Fm3̄m Pd (100) grown on F4̄3m AlSb (100) by r2SCAN+rVV10 → shortest distance across 2.36 Å, interface dipole -0.03 eV
orthorhombic B₄MnVW₂ [Pmm2] by DFT (r2SCAN) → colour CIELAB (L*) 78, colour CIELAB (a*) -1, colour CIELAB (b*) 4, colour CIELAB (C*) 4
NaCe(CO3)2 [Pmc21] by r2SCAN+U shifted to the HSE06 gap → refractive index at 589 nm (along a) 1.71, refractive index at 589 nm (along b) 1.69, refractive index at 589 nm (along c) 1.59
Nd2O2Se [P-3m1] by DFT (r2SCAN) → mean Bader charge (Nd) 2.09 e, mean Bader charge (O) -1.41 e, mean Bader charge (Se) -1.35 e
trigonal CNP₂Ti₄ [P3̄m1] by DFT (r2SCAN) → field gradient Vzz (C) 0.29 ×10²¹ V/m², field gradient's asymmetry (C) 0.00, field gradient Vzz (P) -2.75 ×10²¹ V/m², field gradient's asymmetry (P) 0.00, field gradient Vzz (N) -0.07 ×10²¹ V/m², field gradient's asymmetry (N) 0.00
P63/mmc NbSe2(0001) on R-3m RbErS2(0001) by r2SCAN+rVV10 (remark: this method failed a lab check: work of separation) → work of separation 0.50 J/m²
Rb3Tl2PuO6 [C2/m] by r2SCAN+U → net moment 0.00 μB per atom
tetragonal In₂S₂Te [I4₁md] by r2SCAN+rVV10 → static permittivity 8.3